DFT results

Crystal; Symmetry; Theory; MLIP harmonic CV(298 K) [J/(mol K)]
SrAlNbO5; C2/c; a learned potential, harmonic, at constant volume, on a structure that the potential relaxed and DFT didn't; 145.6
Sc2(CN2)3; R-3c; a learned potential, harmonic, at constant volume, on a structure that the potential relaxed and DFT didn't; 173
Lu2SnO4; C2/c; PET-MAD, harmonic, at constant volume, on a structure that the potential relaxed and DFT didn't; 144.2
PbMn4O8; C2/m; a learned potential, harmonic, at constant volume, on a structure that the potential relaxed and DFT didn't; 251